r2SCAN run on AlMnCrTi [F-43m] finished: energy above the convex hull = 75 meV per atom, cohesive energy of the solid = 3.95 eV atom⁻¹, density of states at the Fermi energy = 0.44 per eV per atom, Sommerfeld parameter γ from the bare DOS at EF = 4.16 mJ/(mol K²), theoretical density = 5.45 g cm⁻³
r2SCAN run on Zn3AuMn [Cmcm] finished: energy above the convex hull = 40 meV per atom, cohesive energy of the solid = 2.37 eV atom⁻¹, density of states at the Fermi energy = 0.34 per eV per atom, Sommerfeld parameter γ from the bare DOS at EF = 4.05 mJ/(mol K²), theoretical density = 10.01 g cm⁻³, spin-orbit-corrected formation energy per atom = -0.165 eV atom⁻¹
r2SCAN run on GaAuZr4N2 [P-6m2] finished: energy above the convex hull = 93 meV per atom, cohesive energy of the solid = 6.06 eV atom⁻¹, density of states at the Fermi energy = 0.40 per eV per atom, Sommerfeld parameter γ from the bare DOS at EF = 7.60 mJ/(mol K²), theoretical density = 8.39 g cm⁻³, spin-orbit-corrected formation energy per atom = -1.245 eV atom⁻¹
r2SCAN run on ordered La3Mg0.5Zn1.5 [P21/m] finished: energy above the convex hull = 33 meV per atom, cohesive energy of the solid = 3.18 eV atom⁻¹, density of states at the Fermi energy = 0.94 per eV per atom, Sommerfeld parameter γ from the bare DOS at EF = 11.05 mJ/(mol K²), theoretical density = 6.03 g cm⁻³
r2SCAN+rVV10 run on WNbSe4 [P-6m2] finished: energy above the convex hull = 18 meV per atom, cohesive energy of the solid = 5.12 eV atom⁻¹, density of states at the Fermi energy = 0.13 per eV per atom, Sommerfeld parameter γ from the bare DOS at EF = 1.92 mJ/(mol K²), theoretical density = 7.62 g cm⁻³, spin-orbit-corrected formation energy per atom = -0.782 eV atom⁻¹
r2SCAN run on GaNiS2 [P-4m2] finished: energy above the convex hull = 47 meV per atom, cohesive energy of the solid = 3.97 eV atom⁻¹, density of states at the Fermi energy = 0.23 per eV per atom, Sommerfeld parameter γ from the bare DOS at EF = 2.16 mJ/(mol K²), theoretical density = 4.46 g cm⁻³
r2SCAN run on WMo2Si6 [C222] finished: energy above the convex hull = 43 meV per atom, cohesive energy of the solid = 5.62 eV atom⁻¹, density of states at the Fermi energy = 0.007 per eV per atom, Sommerfeld parameter γ from the bare DOS at EF = 0.144 mJ/(mol K²), theoretical density = 7.54 g cm⁻³, spin-orbit-corrected formation energy per atom = -0.366 eV atom⁻¹
r2SCAN run on Ba5Zn5In [P-6m2] finished: energy above the convex hull = 4 meV per atom, cohesive energy of the solid = 2.09 eV atom⁻¹, density of states at the Fermi energy = 0.67 per eV per atom, Sommerfeld parameter γ from the bare DOS at EF = 17.4 mJ/(mol K²), theoretical density = 5.32 g cm⁻³
r2SCAN run on Fe2TaHf [P4/mmm] finished: energy above the convex hull = 118 meV per atom, cohesive energy of the solid = 5.99 eV atom⁻¹, density of states at the Fermi energy = 0.56 per eV per atom, Sommerfeld parameter γ from the bare DOS at EF = 5.28 mJ/(mol K²), theoretical density = 13.17 g cm⁻³, spin-orbit-corrected formation energy per atom = -0.093 eV atom⁻¹
r2SCAN run on Ca7Mg [Fm-3m] finished: energy above the convex hull = 47 meV per atom, cohesive energy of the solid = 2.01 eV atom⁻¹, density of states at the Fermi energy = 1.16 per eV per atom, Sommerfeld parameter γ from the bare DOS at EF = 21.84 mJ/(mol K²), theoretical density = 1.57 g cm⁻³
r2SCAN run on Ga4Ni4Y3 [I-43m] finished: energy above the convex hull = 51 meV per atom, cohesive energy of the solid = 4.44 eV atom⁻¹, density of states at the Fermi energy = 0.52 per eV per atom, Sommerfeld parameter γ from the bare DOS at EF = 13.5 mJ/(mol K²), theoretical density = 6.75 g cm⁻³
r2SCAN run on AgCu17Ba3P6 [C2/m] finished: energy above the convex hull = 2 meV per atom, cohesive energy of the solid = 3.92 eV atom⁻¹, density of states at the Fermi energy = 0.24 per eV per atom, Sommerfeld parameter γ from the bare DOS at EF = 15.1 mJ/(mol K²), theoretical density = 6.74 g cm⁻³
r2SCAN run on Np2AsH2Se [P-3m1] finished: energy above the convex hull = 0.0 meV per atom, cohesive energy of the solid = 4.34 eV atom⁻¹, density of states at the Fermi energy = 0.62 per eV per atom, Sommerfeld parameter γ from the bare DOS at EF = 8.70 mJ/(mol K²), theoretical density = 10.02 g cm⁻³, spin-orbit-corrected formation energy per atom = -1.177 eV atom⁻¹
r2SCAN run on ordered Pd2Sb0.5As0.5 [Cmc21] finished: energy above the convex hull = 31 meV per atom, cohesive energy of the solid = 4.02 eV atom⁻¹, density of states at the Fermi energy = 0.27 per eV per atom, Sommerfeld parameter γ from the bare DOS at EF = 1.89 mJ/(mol K²), theoretical density = 10.39 g cm⁻³, spin-orbit-corrected formation energy per atom = -0.380 eV atom⁻¹
r2SCAN run on Ir2Sr2Ge2B [C2/m] finished: energy above the convex hull = 0.0 meV per atom, cohesive energy of the solid = 5.29 eV atom⁻¹, density of states at the Fermi energy = 0.29 per eV per atom, Sommerfeld parameter γ from the bare DOS at EF = 4.83 mJ/(mol K²), theoretical density = 8.10 g cm⁻³, spin-orbit-corrected formation energy per atom = -0.738 eV atom⁻¹
r2SCAN run on TiTa2Nb6 [C2/m] finished: energy above the convex hull = 14 meV per atom, cohesive energy of the solid = 6.57 eV atom⁻¹, density of states at the Fermi energy = 1.37 per eV per atom, Sommerfeld parameter γ from the bare DOS at EF = 28.98 mJ/(mol K²), theoretical density = 9.96 g cm⁻³, spin-orbit-corrected formation energy per atom = 0.009 eV atom⁻¹
r2SCAN+rVV10 run on BaMnZnP [P4/nmm] finished: energy above the convex hull = 129 meV per atom, cohesive energy of the solid = 3.38 eV atom⁻¹, density of states at the Fermi energy = 0.44 per eV per atom, Sommerfeld parameter γ from the bare DOS at EF = 4.12 mJ/(mol K²), theoretical density = 5.03 g cm⁻³
r2SCAN+rVV10 run on Tl5Pb3Br12 [P-62m] finished: energy above the convex hull = 47 meV per atom, cohesive energy of the solid = 2.88 eV atom⁻¹, density of states at the Fermi energy = 0.68 per eV per atom, Sommerfeld parameter γ from the bare DOS at EF = 32.2 mJ/(mol K²), theoretical density = 6.36 g cm⁻³, spin-orbit-corrected formation energy per atom = -0.851 eV atom⁻¹
r2SCAN run on La4IrPt [C2/m] finished: energy above the convex hull = 22 meV per atom, cohesive energy of the solid = 5.53 eV atom⁻¹, density of states at the Fermi energy = 0.94 per eV per atom, Sommerfeld parameter γ from the bare DOS at EF = 13.32 mJ/(mol K²), theoretical density = 8.16 g cm⁻³, spin-orbit-corrected formation energy per atom = -0.762 eV atom⁻¹
r2SCAN run on Be2YbAsP [P3m1] finished: energy above the convex hull = 5 meV per atom, cohesive energy of the solid = 4.00 eV atom⁻¹, density of states at the Fermi energy = 0.24 per eV per atom, Sommerfeld parameter γ from the bare DOS at EF = 2.85 mJ/(mol K²), theoretical density = 6.04 g cm⁻³, spin-orbit-corrected formation energy per atom = -0.821 eV atom⁻¹
r2SCAN run on ScZr2Co9 [R-3m] finished: energy above the convex hull = 54 meV per atom, cohesive energy of the solid = 5.00 eV atom⁻¹, density of states at the Fermi energy = 0.99 per eV per atom, Sommerfeld parameter γ from the bare DOS at EF = 28.0 mJ/(mol K²), theoretical density = 7.85 g cm⁻³
r2SCAN run on Ru2MoMg [Fm-3m] finished: energy above the convex hull = 0.0 meV per atom, cohesive energy of the solid = 5.09 eV atom⁻¹, density of states at the Fermi energy = 0.16 per eV per atom, Sommerfeld parameter γ from the bare DOS at EF = 1.48 mJ/(mol K²), theoretical density = 9.24 g cm⁻³
r2SCAN run on AgCuSnSe4 [Imma] finished: energy above the convex hull = 90 meV per atom, cohesive energy of the solid = 3.08 eV atom⁻¹, density of states at the Fermi energy = 0.46 per eV per atom, Sommerfeld parameter γ from the bare DOS at EF = 7.56 mJ/(mol K²), theoretical density = 6.13 g cm⁻³, spin-orbit-corrected formation energy per atom = -0.198 eV atom⁻¹
r2SCAN run on CdAg3Cl6 [P21/c] finished: energy above the convex hull = 39 meV per atom, cohesive energy of the solid = 2.56 eV atom⁻¹, density of states at the Fermi energy = 0.47 per eV per atom, Sommerfeld parameter γ from the bare DOS at EF = 11.2 mJ/(mol K²), theoretical density = 4.67 g cm⁻³